{"compound": "IrZn15", "space_group": "P-6m2, #187", "method": "DFT-r2SCAN", "bare Drude plasma energy [eV]": 5.86, "lowest plasmon energy [eV]": 14.11, "plasmonic figure of merit −ε′/ε″ at 633 nm": 0.26, "solar-weighted absorptance of an optically thick sample [%]": 29, "daylight transmittance of a 10 nm film [%]": 14, "hyperbolic bandwidth [eV]": 0.00}
{"compound": "Zr3CN2", "space_group": "P-3m1, #164", "method": "DFT-r2SCAN", "λ_ep": 0.66, "share of the total EPC constant due to the three lowest-frequency phonon branches [%]": 22, "critical temperature for superconductivity [K]": 7.9, "superconducting critical temperature T_c (anisotropic calculation) [K]": 8.6, "critical temperature T_c estimated with McMillan's equation [K]": 8.8, "T_c^AD [K]": 9.1}
{"compound": "Cd3Zn2SSe4", "space_group": "R3m", "system": "(11-20) surface, 4.1 Å film", "method": "DFT-PBEsol", "calculated E_gap [eV]": 2.08}
{"compound": "LaO2", "space_group": "Immm, #71", "method": "DFT-HSE06", "calculated smallest direct gap [eV]": 4.582}